DFT results

Calculations on Y$_{2}$Ni$_{4}$GeP$_{3}$ (space group P4mm) with r²SCAN yield an avg. Im ε$_{inter}$ for λ from 800 to 2500 nm of 23. With r²SCAN+rVV10, we obtain for Rb$_{3}$Bi$_{2}$As (space group C2/c) a d$_{NN}$(Bi–As) of 2.77 angstrom and a d$_{NN}$(Rb–As) of 3.62 angstrom. Calculations on tetragonal moly disilicide with HSE06 + spin-orbit coupling yield a σ$_{a}$/τ (undoped, 300 K) of 83 ×10¹⁸ per Ω m s, a σ$_{a}$/τ (undoped, 600 K) of 84 ×10¹⁸ per Ω m s, a σ$_{a}$/τ (undoped, 900 K) of 84 ×10¹⁸ per Ω m s, a relaxation-time-normalized electrical conductivity of the undoped crystal parallel to the c axis at 300 K of 110 ×10¹⁸ per Ω m s, a relaxation-time-normalized electrical conductivity of the undoped crystal parallel to the c axis at 600 K of 110 ×10¹⁸ per Ω m s and a relaxation-time-normalized electrical conductivity of the undoped crystal parallel to the c axis at 900 K of 110 ×10¹⁸ per Ω m s. Calculations on KLiRh2Pb5 (space group I4/mcm) with r²SCAN yield a ρ$_{calc}$ of 9.03 g cm⁻³, an E$_{compound}$ − E$_{competing}$ phases of 63 meV per atom, an energy of cohesion of 3.24 eV atom⁻¹ and a DOS(E$_{F}$) of 0.30 per eV per atom. With r²SCAN, we obtain for the (411) surface of Pt8Cu (space group I4/mmm) a surface energy per unit area of 1.86 J/m^2. With HSE06, we obtain for a vanadium vacancy in aluminium orthovanadate (space group C2/m) a (0/-1) CTL above the VBM of 1.81 eV, a (0/-1) CTL below the CBM of 2.07 eV, a (-1/-2) CTL above the VBM of 2.97 eV and a (-1/-2) CTL below the CBM of 0.90 eV. With r²SCAN+rVV10, we obtain for Ba$_{2}$CaIr (space group Immm) an elastic tensor component C$_{11}$ of 40.3 GPa, an elastic tensor component C$_{12}$ of 11.0 GPa, an elastic tensor component C$_{13}$ of 11.0 GPa, an elastic tensor component C$_{22}$ of 60.4 GPa, an elastic tensor component C$_{23}$ of 5.7 GPa and an elastic tensor component C$_{33}$ of 15.4 GPa. Calculations on Cs$_{2}$HgPbCl$_{6}$ (space group Fm$\bar{3}$m) with HSE06 yield a calculated VBM–CBM gap of 2.21 eV. With r²SCAN, we obtain for Na2CrH5 (space group Pnma) a b-axis hole mass m$_{h}$,b of 47 m0. With r²SCAN, we obtain for YFeCuSi2 (space group I-4m2) a net magnetization of 0.00 μB/atom. Calculations on CsRbSn$_{2}$Br$_{6}$ (space group R32) with PET-OMAD-S (machine-learned potential) yield a largest normal-mode wavenumber at the simulation cell's Brillouin-zone center of 152.1 cm-1. Calculations on negative charge carriers (e⁻) in Ba$_{2}$LaTaO$_{6}$ (space group C2/m) with r²SCAN + spin-orbit coupling yield a maximum power factor per unit relaxation time (PF/τ) for Seebeck magnitudes ≥ 100 μV/K at 300 K of 14 ×10¹⁰ W/(m K² s).